DFT results

r2SCAN+rVV10 gives P4₂/mnm IrO₂(100) with a R-3c LaAlO₃(10-14) (distorted by relaxation) overlayer (remark: an idealized interface; this method failed its lab check) an inverse interface capacitance with frozen ions of 1.7 m²/F and an added equivalent oxide thickness with frozen ions of 0.6 Å.
r2SCAN+rVV10 gives Fm-3m Al(110) with a P31c Si₃N₄(10-10) overlayer, which rearranged (remark: an idealized interface; this method failed its lab check) an inverse interface capacitance with frozen ions of 0.0 m²/F and an added equivalent oxide thickness with frozen ions of 0.0 Å.
r2SCAN+rVV10 predicts that Pm-3m RuAl(110) with a P-3m1 Mg(OH)₂(0001) overlayer (remark: an idealized interface; this method failed its lab check) has an inverse interface capacitance with frozen ions of 0.6 m²/F and an added equivalent oxide thickness with frozen ions of 0.2 Å.
r2SCAN+rVV10 predicts that Fm-3m Ni(110) with a C2/c Ta₂O₅(111) overlayer (remark: an idealized interface; this method failed its lab check) has an inverse interface capacitance with frozen ions of -2.0 m²/F and an added equivalent oxide thickness with frozen ions of -0.7 Å.